crystal & space group & functional & result \\
\hline
BaBePH & P3m1 & DFT (r2SCAN) & volume of the unit cell 69.68 Å³; number of atoms in the cell 4 \\
MnGeO$_3$ ilmenite & - & PBE+U & volume of the unit cell (hexagonal axes, Z = 6) 328.5 Å³ \\
RhNiSb & No. 129 & PET-OMat-S (machine-learned potential) & volume of the unit cell 93.46 Å³; number of formula units Z 2; volume per atom 15.58 Å³ \\
rhombohedral Sb & - & PBE+D3 & volume of the unit cell (hexagonal axes) 185.0 Å³; number of atoms in the cell 6 \\
Sr$_2$GeSe$_2$S$_2$ & No. 40 & r2SCAN+rVV10 & volume of the unit cell 748.2 Å³; number of formula units Z 4 \\
LaYSeS & No. 8 & DFT (r2SCAN) & volume of the unit cell (Z = 2) 197.5 Å³ \\
inverse Heusler Fe$_2$NiGa & - & MS-PBEl & volume of the unit cell (Z = 4) 185.9 Å³ \\
IrAsS$_3$ & No. 4 & r2SCAN+rVV10 & volume of the unit cell 1600 Å³; number of atoms in the cell 80 \\
Pd$_5$Sn & No. 12 & PET-OMat-S (machine-learned potential) & volume of the unit cell 192.2 Å³; number of atoms in the cell 12 \\
KSc2NbO6 & R3 & DFT-LDA & volume of the unit cell (hexagonal axes) 364.9 Å³; number of formula units Z 3; volume per atom 12.16 Å³ \\
BeZn$_2$S$_3$ & No. 156 & DFT-LDA & volume of the unit cell (6 atoms) 101.6 Å³ \\
Sr$_2$Ga$_2$S$_5$ & No. 61 & r2SCAN+rVV10 & volume of the unit cell 1666 Å³; number of atoms in the cell 72; volume per atom 23.14 Å³ \\
L10 NiPt & - & hybrid DFT (HSE06) & volume of the unit cell 27.12 Å³; number of atoms in the cell 2 \\
V4PtZn & P4/mmm & BEEF-vdW & volume of the unit cell (6 atoms) 84.85 Å³ \\
La4PSeS2 & I-4m2 & DFT (PBEsol) & volume of the unit cell (16 atoms) 411.6 Å³ \\
CsRbNiO$_2$ & No. 63 & r2SCAN50 & volume of the unit cell 484.7 Å³; number of atoms in the cell 20; volume per atom 24.23 Å³ \\
Cs$_2$LiInCl$_6$ & No. 225 & PET-OMAD-S+D3(BJ) (machine-learned potential) & volume of the unit cell 1014 Å³; number of atoms in the cell 40; volume per atom 25.34 Å³ \\
KSbO3-type AgBiO$_3$ & - & DFT (r2SCAN) & volume of the unit cell 921.0 Å³; number of atoms in the cell 60 \\
TiSe & P-6m2 & GFN1-xTB (tight binding) & volume of the unit cell 36.53 Å³; number of atoms in the cell 2 \\
YZr$_2$O$_5$Cl & No. 14 & DFT (r2SCAN) & volume of the unit cell 501.1 Å³; number of atoms in the cell 36 \\
Mg$_7$CuO$_8$ & No. 166 & DFT (r2SCAN) & volume of the unit cell (hexagonal axes, 48 atoms) 444.2 Å³ \\
Ba$_2$MgH$_6$ & No. 164 & r2SCAN+rVV10 & volume of the unit cell 124.9 Å³; number of formula units Z 1 \\
Hf$_2$Nb$_5$VS$_{12}$ & No. 1 & DFT (PBEsol) & volume of the unit cell 400.7 Å³; number of formula units Z 1 \\
Sc$_2$Se$_2$S & No. 160 & r2SCAN+rVV10 & volume of the unit cell (hexagonal axes) 349.9 Å³; number of atoms in the cell 15 \\
Hf$_5$Mn$_4$Zn & No. 123 & DFT (r2SCAN) & volume of the unit cell (Z = 1) 170.9 Å³ \\
K$_2$PtS$_2$ & No. 71 & r2SCAN+SOC & volume of the unit cell 241.8 Å³; number of atoms in the cell 10 \\
LaAuS3 & P21/m & DFT (PBEsol) & volume of the unit cell (Z = 2) 242.6 Å³ \\
Rh$_3$PtAl$_4$ & No. 47 & DFT (r2SCAN) & volume of the unit cell (8 atoms) 108.2 Å³ \\
Ni$_2$BeGa & No. 225 & DFT (r2SCAN) & volume of the unit cell (16 atoms) 167.4 Å³ \\
CaIr$_2$Ge$_2$ & No. 69 & DFT (PBEsol) & volume of the unit cell 353.4 Å³; number of formula units Z 4; volume per atom 17.67 Å³ \\
WNb6 & I4/mmm & DFT (r2SCAN) & volume of the unit cell 246.6 Å³; number of formula units Z 2; volume per atom 17.62 Å³ \\
Ba$_4$Au & No. 221 & hybrid DFT (HSE06) & volume of the unit cell 288.9 Å³; number of formula units Z 1 \\